First-principles data

triclinic C22H30MgO10 [P-1, No. 2] by r²SCAN+rVV10 → unit-cell volume (Z = 1) 552.5 Å³, volume per atom 8.770 Å³
hexagonal Pd2Ge [P-62m, No. 189] by r²SCAN+rVV10 → unit cell volume 133.7 Å³, number of formula units Z 3
cubic CoFeTiSi [F-43m, No. 216] by r²SCAN → unit-cell volume (Z = 4) 185.4 Å³
tetragonal GaNiAs [P4/nmm, No. 129] by GAM → volume of the unit cell (6 atoms) 94.21 Å³, volume per atom 15.70 Å³
inverse spinel nickel gallate [Imma, No. 74] by MACE-MPA-0 (machine-learned potential) → unit cell volume (Z = 4) 294.3 Å³
rhombohedral Ni3Li2F8 [R-3m, No. 166] by r²SCAN+U → unit cell volume (hexagonal axes) 434.1 Å³, number of formula units Z 3, volume per atom 11.13 Å³
tetragonal Rh3Hf2Mg [P4/mmm, No. 123] by r²SCAN → cell volume (Z = 1) 99.48 Å³, volume per atom 16.58 Å³
cubic Y4N3 [Pm-3m, No. 221] by optB88-vdW → unit cell volume (7 atoms) 117.2 Å³
hexagonal FeCo3 [P6_3/mmc, No. 194] by TPSS → unit-cell volume 86.05 Å³, number of formula units Z 2
orthorhombic BWO [Aea2, No. 41] by PBEsol → volume of the unit cell 493.7 Å³, number of formula units Z 4, volume per atom 13.72 Å³
monoclinic LiNaHSiB3O8 [P2_1/c, No. 14] by vdW-DF-cx → conventional cell volume 600.0 Å³, number of atoms in the cell 60, volume per atom 10.00 Å³
cubic PdRuSi2 [Fm-3m, No. 225] by HISS → unit-cell volume (Z = 4) 206.3 Å³